DFT results

hexagonal PbAt₂ (P6₃mc), uniaxially strained by +2.4% along [11-20] | DFT (LDA) (remark: without LO-TO splitting) | maximum zone-center phonon frequency (no LO-TO splitting): 113 cm⁻¹
tetragonal lanthanum zinc silicide (LaZn₃Si) (P4mm) | MACE-MPA-0 (machine-learned potential) (remark: without LO-TO splitting) | maximum zone-center phonon frequency (no LO-TO splitting): 301 cm⁻¹
tetragonal tantalum selenide (Ta₂Se) (P4/nmm), uniaxially strained by -2.4% along [110] | HSE06+D3(BJ) (remark: without LO-TO splitting) | maximum zone-center phonon frequency (no LO-TO splitting): 242 cm⁻¹
c-trihafnium tetranitride | DFT-r2SCAN (remark: without LO-TO splitting) | maximum zone-center phonon frequency (no LO-TO splitting): 702 cm⁻¹
orthorhombic barium copper arsenide (BaCu₄As₂) (Cmmm), +2.4% biaxial (100) strain at constant perpendicular cell length | PET-OMAD-S (machine-learned potential) (remark: without LO-TO splitting) | maximum zone-center phonon frequency (no LO-TO splitting): 250 cm⁻¹
rhombohedral strontium mercury iodide (Sr₂HgI₄) (R-3m) | rVV10 (remark: without LO-TO splitting) | maximum zone-center phonon frequency (no LO-TO splitting): 153 cm⁻¹
monoclinic HfTiRuPtSb₂ (Cc) | DFT-r2SCAN (remark: without LO-TO splitting) | maximum zone-center phonon frequency (no LO-TO splitting): 255 cm⁻¹
tialite (aluminium titanate) | DFT-PBEsol (remark: without LO-TO splitting) | maximum zone-center phonon frequency (no LO-TO splitting): 871 cm⁻¹
CuHg2GaTe4 (Cm) | DFT-r2SCAN (remark: without LO-TO splitting) | maximum zone-center phonon frequency (no LO-TO splitting): 197 cm⁻¹
monoclinic Tl₃SCl (C2/m) | r²SCAN+rVV10 (remark: without LO-TO splitting) | maximum zone-center phonon frequency (no LO-TO splitting): 200 cm⁻¹
Hf4MnRh3 (P4/mmm) | DFT-PBEsol (remark: without LO-TO splitting) | maximum zone-center phonon frequency (no LO-TO splitting): 227 cm⁻¹
Mg2Zn2OTe3 (Cm) | DFT-PBEsol (remark: without LO-TO splitting) | maximum zone-center phonon frequency (no LO-TO splitting): 590 cm⁻¹
Hf5C4N (Immm) | PET-OMat-S (machine-learned potential) (remark: without LO-TO splitting) | maximum zone-center phonon frequency (no LO-TO splitting): 632 cm⁻¹
α-BaHf(PO₄)₂ | DFT-r2SCAN (remark: without LO-TO splitting) | maximum zone-center phonon frequency (no LO-TO splitting): 1197 cm⁻¹
bromellite (beryllia) | DFT-r2SCAN (remark: without LO-TO splitting) | maximum zone-center phonon frequency (no LO-TO splitting): 897 cm⁻¹; vs measured: highest zone-centre phonon 1097 cm⁻¹ (bromellite, Raman)
Cd3ZnSe4 (P-43m) | HSEsol (remark: without LO-TO splitting) | maximum zone-center phonon frequency (no LO-TO splitting): 199 cm⁻¹
tetragonal Fe₈B₃C (P422) | DFT-PBEsol (remark: without LO-TO splitting) | maximum zone-center phonon frequency (no LO-TO splitting): 586 cm⁻¹
tetragonal Au₃Ni₅ intermetallic (I-4m2) | DFT-PBEsol (remark: without LO-TO splitting) | maximum zone-center phonon frequency (no LO-TO splitting): 246 cm⁻¹
Li2BaCaAs2 (P-3m1) | PET-OMat-S (machine-learned potential) (remark: without LO-TO splitting) | maximum zone-center phonon frequency (no LO-TO splitting): 374 cm⁻¹
Cu2ScAlSe4 (I-42m), +1.5% biaxial strain in the (001) plane | DFT-r2SCAN (remark: without LO-TO splitting) | maximum zone-center phonon frequency (no LO-TO splitting): 344 cm⁻¹
Li5VO5 (C2/m) | DFT-PBEsol (remark: without LO-TO splitting) | maximum zone-center phonon frequency (no LO-TO splitting): 691 cm⁻¹
monoclinic mercuric molybdate (C2/c), [100] axis strained by +2.4%, remaining dimensions unchanged | DFT-r2SCAN (remark: without LO-TO splitting) | maximum zone-center phonon frequency (no LO-TO splitting): 925 cm⁻¹
tetragonal CaPtGeSi₂ (I4mm) | HISS (remark: without LO-TO splitting) | maximum zone-center phonon frequency (no LO-TO splitting): 355 cm⁻¹
tetragonal BaMg₂AgZn intermetallic (I4mm) | PET-OMat-S (machine-learned potential) (remark: without LO-TO splitting) | maximum zone-center phonon frequency (no LO-TO splitting): 207 cm⁻¹
rhombohedral As₂SSe₂ (R-3m), biaxially strained by +1.5% in the (0001) plane | DFT (LDA) (remark: without LO-TO splitting) | maximum zone-center phonon frequency (no LO-TO splitting): 256 cm⁻¹
tetragonal Ba₂La₂Cu₂Ti₂O₁₁ (P4/mmm) | DFT-r2SCAN (remark: without LO-TO splitting) | maximum zone-center phonon frequency (no LO-TO splitting): 747 cm⁻¹
tetragonal MnIn₂ intermetallic (P4/mmm) | PET-OMat-S (machine-learned potential) (remark: without LO-TO splitting) | maximum zone-center phonon frequency (no LO-TO splitting): 242 cm⁻¹
rhombohedral GaAlB₃N₅ (R3m), under 10 GPa | DFT-r2SCAN (remark: without LO-TO splitting) | maximum zone-center phonon frequency (no LO-TO splitting): 1272 cm⁻¹
Y2NBr2Cl (C2/m) | r²SCAN+rVV10 (remark: without LO-TO splitting) | maximum zone-center phonon frequency (no LO-TO splitting): 597 cm⁻¹
rhombohedral Pb₃Sn₂S₃Se₂ (R3m), under 2 GPa | DFT-PBEsol (remark: without LO-TO splitting) | maximum zone-center phonon frequency (no LO-TO splitting): 235 cm⁻¹
orthorhombic Cd₂ZnSeTe₂ (Imm2) | PET-OMAD-S (machine-learned potential) (remark: without LO-TO splitting) | maximum zone-center phonon frequency (no LO-TO splitting): 184 cm⁻¹
monoclinic strontium lanthanum molybdenum oxide (Sr₂LaMoO₆) (P2₁/c) | r²SCAN+U (remark: without LO-TO splitting) | maximum zone-center phonon frequency (no LO-TO splitting): 743 cm⁻¹